| crystal | functional | remark | result |
|---|---|---|---|
| I4/mmm ZrAl3(001) on P4/mmm NbIr(110) | r²SCAN+rVV10 | - | work of separation W_sep 5.71 J/m²; smallest cross-interface atomic separation 2.63 angstrom; work function difference (ZrAl3 minus NbIr) -0.45 eV |
| Cu2CdSnTe4(101) deposited on RbErO2(0001) | r²SCAN+rVV10 | - | work of separation W_sep 0.47 J/m²; smallest cross-interface atomic separation 3.62 angstrom; potential step due to the interface dipole 3.35 eV |
| Pm-3m Ti3InN(111) on Pmmn Ag3Sn(100) | r²SCAN+rVV10 | - | work of separation W_sep 2.69 J/m²; smallest cross-interface atomic separation 2.84 angstrom; work function difference (Ti3InN minus Ag3Sn) 0.07 eV |
| Pd(111) deposited on SnO2(100) (rutile type) | r²SCAN+rVV10 | this method failed a lab check: a work of adhesion's change between two substrates | work of separation W_sep 1.38 J/m²; work of adhesion (lesser of the work of separation and twice the metal surface energy) 1.38 J/m²; contact angle 106 degrees |
| MgBr2(0001) deposited on TeO2(110) | r²SCAN+rVV10 | - | work of separation W_sep 0.159 J/m²; smallest cross-interface atomic separation 3.43 angstrom; potential step due to the interface dipole 0.00453 eV |
| Fm-3m TiC(100) on Fm-3m MgO(100) | r²SCAN+rVV10 | this method failed a lab check: work of separation | work of separation W_sep 2.31 J/m² |
| Te(10-10) deposited on monoclinic ZrO2(110) | r²SCAN+rVV10 | - | work of separation W_sep 0.44 J/m²; smallest cross-interface atomic separation 2.64 angstrom; potential step due to the interface dipole 0.05 eV |
| Pbcn W2C(010) on Immm CsO(011) | r²SCAN+rVV10 | this method failed a lab check: work of separation | work of separation W_sep 0.45 J/m² |